Calculated properties

[r2SCAN with HSE06 band edges] cubic Dy2O3, magnesium-on-dysprosium substitution (MgDy), site 8a at 0 0 0, in the growth that favours it most (remark: further charges may be stable): defect formation energy with E_F halfway between the VBM and CBM = 0.70 eV
[r2SCAN+rVV10] BN(0001) (P63/mmc) covered by CoAl(111) (Pm-3m): d_min (film–substrate) = 2.13 Å, interfacial dipole shift = 0.56 eV
[r2SCAN] MgZrFe4 (F-43m): L* = 80, colour parameter a* = -1, CIELAB b* = 8, chroma C* = 8
[r2SCAN] Al2S3 (Fddd): effective mass of holes in the a direction = 0.55 mₑ, b-axis hole effective mass = 1.4 mₑ, m_h* (∥ c) = 1.7 mₑ
[r2SCAN+rVV10] Li2MgAs2 (C2/m) (remark: the crystal is unstable): negative of the reaction energy for O2 uptake = 10.07 eV per molecule
[r2SCAN+rVV10] C13H9N3O2 (P21): 2p-projected electron count per C site in the occupied bands = 2.8, centroid of the occupied C 2p PDOS (E_VBM = 0) = -5.13 eV, 1s-projected electron count per H site in the occupied bands = 0.7, centroid of the occupied H 1s PDOS (E_VBM = 0) = -6.18 eV, 2p-projected electron count per O site in the occupied bands = 4.3, centroid of the occupied O 2p PDOS (E_VBM = 0) = -4.21 eV
[PBEsol] Sr2Cu2Al (Immm): enthalpy of formation = -0.1 eV per atom
[r2SCAN+rVV10] C13H12ClN3O3S (P-1): sulfur electric field gradient (V_zz) = 5.39 ×10²¹ V/m², electric field gradient asymmetry η at the sulfur nucleus = 0.32, absolute value of eQV_zz/h at the sulfur nucleus = 9.05 MHz, highest nuclear quadrupole resonance frequency of sulfur = 4.60 MHz, chlorine electric field gradient (V_zz) = 35.5 ×10²¹ V/m², electric field gradient asymmetry η at the chlorine nucleus = 0.07